{"formula": "beta-BaB4O7", "xc": "r2SCAN", "static dielectric constant κ": 9.0}
{"formula": "Cs5F4Cl", "sg": "C2/m", "xc": "PBEsol", "static dielectric constant κ": 12.9}
{"formula": "AgTeS", "sg": "P1", "xc": "r2SCAN and r2SCAN+rVV10", "static dielectric constant κ": 48.0}
{"formula": "TlSbP2S6", "sg": "P21", "xc": "r2SCAN and r2SCAN+rVV10", "static dielectric constant κ": 17.1}
{"formula": "BaCu2F6", "sg": "P21/m", "xc": "r2SCAN and HSE06", "static dielectric constant κ": 7.3}
{"formula": "KAgMgS2", "sg": "P2/c", "xc": "PBEsol", "static dielectric constant κ": 11.1}
{"formula": "CaLaFeWO6", "sg": "P1", "xc": "r2SCAN+U and HSE06", "static dielectric constant κ": 22.8}
{"formula": "Rb3K2LiP2", "sg": "R-3m", "xc": "PBEsol", "remark": "doubtful", "static dielectric constant κ": 17.4}
{"formula": "In3AsP2", "sg": "Cc", "xc": "r2SCAN and r2SCAN+rVV10", "static dielectric constant κ": 13.4}
{"formula": "Zn4V2O9", "sg": "P21", "xc": "r2SCAN+U", "static dielectric constant κ": 12.8}
{"formula": "K4H2SeSI2", "sg": "Pm", "xc": "r2SCAN", "static dielectric constant κ": 5.7}
{"formula": "SrB5O7F3", "sg": "Cmc21", "xc": "r2SCAN", "static dielectric constant κ": 4.8}